First-principles data

HfAg<sub>2</sub>LiNaS<sub>4</sub> (P-42m, tetragonal), -2% isotropic strain within the (001) plane by DSH -> computed band gap 3.7 eV
GaSrSiH (P3m1, trigonal) by PBE0 -> computed band gap 1.6 eV
ordered Ba<sub>0.5</sub>Sr<sub>0.5</sub>In (P4/mmm, tetragonal) by r2SCAN -> computed band gap 0.0 eV
In<sub>7</sub>PAs<sub>6</sub> (R3m, rhombohedral), -1% uniaxial strain parallel to [11-20] by HSE06 -> computed band gap 0.4 eV
CuHfSi<sub>2</sub>, slab cut parallel to the (100) plane, about 7 Å thick, with silver in place of the outermost copper by LDA -> computed band gap 0.0 eV
CuWSe<sub>2</sub> (P6<sub>3</sub>mc, hexagonal) by HSE06 -> computed band gap 0.0 eV
wurtzite CdO by WC -> computed band gap 0.0 eV [experimental value: CdO (rock-salt, Fm-3m): band gap = 0.8 eV (298 K, indirect)]
TiSr<sub>3</sub>O<sub>5</sub> (C2/c, monoclinic), treated as non-magnetic by r2SCAN -> computed band gap 3.3 eV